DFT results

DFT-r2SCAN predicts that In$_{7}$SnO$_{12}$ (R$\bar{3}$, no. 148) has a heat of formation of -1.78 eV atom⁻¹.
PET-MAD-S 1.6 (machine-learned potential) gives ZrTa$_{2}$Ti$_{3}$Sn$_{3}$ (Amm2, no. 38) (using the Hf$_{2}$ZrTi$_{3}$Sn$_{3}$ cell parameters) a bulk modulus of 105 GPa.
HISS predicts that C$_{4}$H$_{10}$N$_{2}$O$_{4}$ (Pccn, no. 56) (biaxial ε$_{∥}$ = +1%, (010) plane) has a calculated band gap E$_{g}$ of 7.93 eV.
r2SCAN+rVV10 gives Ccce AuSn4(001) on Pbam Ca2SnO4(010) a shortest distance across the interface of 2.08 Å and an interface dipole potential of -0.62 eV.
DFT-r2SCAN predicts that Zr$_{2}$Pt$_{2}$In (P4/mbm, no. 127) has a mean Bader effective charge Q$_{B}$ of Zr of 1.77 e, a mean Bader effective charge Q$_{B}$ of Pt of -1.74 e and a mean Bader effective charge Q$_{B}$ of In of -0.05 e.
DFT-r2SCAN gives Mg$_{8}$Pd$_{2}$Au (Immm, no. 71) a Re(ε) at 633 nm of -11 and an absorptive part ε$_{2}$ of the complex permittivity for 633 nm light of 8.9.
DFT-HSE06 gives CoTi$_{2}$Si$_{2}$(100) surface (P4/mbm, no. 127) (11.8 Å thick film) a calculated band gap E$_{g}$ of 0.00 eV.
DFT-r2SCAN gives NbCoP$_{2}$ (Pnma, no. 62) a Re(ε) at 633 nm of 11 and an absorptive part ε$_{2}$ of the complex permittivity for 633 nm light of 17.
DFT-r2SCAN predicts that Al$_{17}$O$_{21}$N$_{3}$ (P1, no. 1) (remark: signs depend on the cell's orientation) has a d$_{23}$ (SHG) of -0.03 pm/V, a d$_{16}$ (SHG) of -0.02 pm/V, a d$_{33}$ (SHG) of -0.01 pm/V and a d$_{14}$ (SHG) of 0.01 pm/V.
DFT-r2SCAN predicts that TbNi2P2 (I4/mmm) has a Re(ε) at 633 nm of 2.2 and an absorptive part ε$_{2}$ of the complex permittivity for 633 nm light of 13.
r2SCAN+rVV10 with HSE06 band edges gives the Ba$_{2}$TiSi$_{2}$O$_{8}$(110)/AlN(10$\bar{1}$0) heterojunction a valence band step from the substrate to the film of -1.74 eV and a conduction band step from the substrate to the film of -1.52 eV.
DFT-PBEsol gives Ta$_{5}$Pb (Cmmm, no. 65) a lowest q = 0 optical phonon frequency ν$_{opt}$ (minus sign if imaginary) of 62.37 cm-1.
DFT-r2SCAN predicts that the (110) surface of Ca2Pt2ZnAl (Ibam) (ending in half a plane of Pt over Ca) has an electron work function of 3.26 eV.
DFT-HSE06 gives a C$_{N}$ center in cubic spinel trigermanium tetranitride a (+/0) level relative to the valence band maximum of 0.77 eV, a (+/0) level's depth below the conduction band minimum of 2.67 eV, a (0/-) level relative to the valence band maximum of 1.12 eV and a (0/-) level's depth below the conduction band minimum of 2.32 eV.
r2SCAN + spin-orbit coupling predicts that Hf$_{2}$MnAu (P4/mmm, no. 123) has a Mn orbital magnetic moment (spin quantization axis along c) of -0.021 Bohr magnetons and a Mn orbital moment for magnetization along the a axis of -0.013 Bohr magnetons.
DD-RSH-CAM gives an Al$_{Zn}$ center in AgZn$_{3}$GaS$_{5}$ (P1, no. 1) (Wyckoff position 1a (0.5, 0.34, 1.0)) a (+/0) level relative to the valence band maximum of 3.47 eV and a (+/0) level's depth below the conduction band minimum of 0.04 eV.
r2SCAN + spin-orbit coupling gives electron transport in AgPt$_{2}$Se$_{3}$ (P$\bar{3}$m1, no. 164) (remark: The undoped crystal's own electrons and holes change the coefficient by 10 μV/K or more up to 10¹⁸ per cm³ at 300 K, up to 10¹⁹ at 600 K and up to 10²⁰ at 900 K, and the second set's often at heavier doping and lower temperature too. Those values hang on the gap, and on giving electrons and holes the same relaxation time. r2SCAN usually makes a gap too narrow. HSE06 gives these bands a gap of 0.55 eV) a S (600 K, doping 1e+18 cm⁻³) of -231 μV/K, a S (600 K, doping 1e+19 cm⁻³) of -250 μV/K, a S (600 K, doping 1e+20 cm⁻³) of -208 μV/K and a S (600 K, doping 1e+21 cm⁻³) of -73 μV/K.
DFT-HSE06 gives CoPtCu (P4/nmm) a lowest q = 0 optical phonon frequency ν$_{opt}$ (minus sign if imaginary) of 60.23 cm-1.
HSE06 + spin-orbit coupling predicts that electron transport in KMgBi (P4/nmm, no. 129) has a maximum PF/τ at 900 K with a Seebeck coefficient of at least 100 μV/K in magnitude of 5.4 ×10¹⁰ W/(m K² s).
BLYP gives CaCu$_{2}$Sn$_{2}$ (C2/m, no. 12) (uniaxially strained by -1% along [001]) a calculated band gap E$_{g}$ of 0.00 eV.
DFT-r2SCAN predicts that Sc$_{2}$Rh$_{3}$Al (Cmmm, no. 65) has a magnitude of e²qQ/h at the Al site of 3.61 MHz and a frequency of the uppermost Al NQR line of 1.02 MHz.
DFT-r2SCAN predicts that Ag$_{2}$V$_{3}$TeS$_{6}$ (Pm, no. 6) has a stiffness matrix element C$_{11}$ of 117 GPa, a stiffness matrix element C$_{12}$ of 37.0 GPa, a stiffness matrix element C$_{13}$ of 15.5 GPa, a stiffness matrix element C$_{22}$ of 215 GPa, a stiffness matrix element C$_{23}$ of 37.5 GPa and a stiffness matrix element C$_{33}$ of 117 GPa.
DFT-r2SCAN gives Mg$_{8}$Ir$_{2}$Ga (C2/m, no. 12) a D(E$_{F}$) of 0.29 per eV per atom.
DFT-r2SCAN gives the (110) surface of Ti2VGa (Fm-3m) a surface energy γ of 1.89 J/m².
DFT-r2SCAN gives zirconium dodecaboride (Fm$\bar{3}$m, no. 225) (T = 300 K) a percentage ratio of third-order to harmonic forces under classical thermal sampling of 14, a four-phonon percentage of the total scattering rate of heat-carrying phonons of 6 and a percent of lattice heat conduction due to interband phonon tunneling of 8.
DFT-r2SCAN predicts that Fe6Si2B (P-62m) has a d ln μ/d ln V of the magnetic moment μ of 0.61 and a bulk modulus −V(∂P/∂V) of 208 GPa.
rev-vdW-DF2 predicts that Cu$_{2}$MoSe$_{4}$ (I$\bar{4}$2m, no. 121) (+1.2% shear deformation between [100] and [001]) has a 50th-percentile optical transition energy of 3.027 eV, a strain energy per atom of 0.133 meV/atom and a tangential stress of 0.141 GPa.
DFT-r2SCAN predicts that WNi$_{5}$Rh$_{2}$ (C2/m, no. 12) has a volume of 12.0 A^3/atom.
r2SCAN+D3(BJ) predicts that IBr$_{3}$ (P$\bar{1}$, no. 2) (at 1 GPa) (remark: doubtful) has an electron effective mass of 0.33 mₑ.
DFT-r2SCAN gives CdGaON (Pca2$_{1}$, no. 29) an O 2p orbital occupancy per atom of 5.2, a VBM-referenced center of mass of the occupied O 2p partial DOS of -2.80 eV, a N 2p orbital occupancy per atom of 4.4 and a VBM-referenced center of mass of the occupied N 2p partial DOS of -2.18 eV.
DFT-PBEsol predicts that ordered Zn$_{0.5}$Mg$_{0.5}$Se (Cm, no. 8) (ordered Cm structure) has a heat of formation of -0.92 eV atom⁻¹.
DFT-r2SCAN predicts that Sc6MnSb2 (P-62m) has a Re(ε) at 633 nm of 1.8 and an absorptive part ε$_{2}$ of the complex permittivity for 633 nm light of 14.